When Pb$_3$SSe$_2$ (space group P$\bar{3}$m1) is calculated with DFT (PBE), the volume of the unit cell is 174.9 Å³, the number of formula units Z is 1 and the volume per atom is 29.15 Å³.

We ran RPBE on Rh$_3$Nb (space group Pm$\bar{3}$m) and found that its volume of the unit cell (Z = 1) is 60.04 Å³.

We ran r2SCAN+U on ScCoF$_6$ (space group P2$_1$/c) and found that its volume of the unit cell is 215.5 Å³ and its number of atoms in the cell is 16.

We ran hybrid DFT (HSE06) on Li$_2$SiP$_2$ (space group I$\bar{4}$2d) and found that its volume of the unit cell (Z = 4) is 347.2 Å³.

When C$_7$Si (space group R3m) is calculated with DFT (r2SCAN), the volume of the unit cell (hexagonal axes, 24 atoms) is 163.3 Å³.

We ran DFT (PBEsol) on BaRaPdO3 (space group C2/c) and found that its volume of the unit cell (Z = 4) is 423.3 Å³.

When PbCO$_3$ (lead carbonate) (space group R32) is calculated with WC, the volume of the unit cell (hexagonal axes) is 221.8 Å³ and the number of formula units Z is 3.

We ran SevenNet-0 (machine-learned potential) on BiZn$_2$Cs$_2$P (space group P$\bar{6}$m2) and found that its volume of the unit cell (6 atoms) is 208.2 Å³.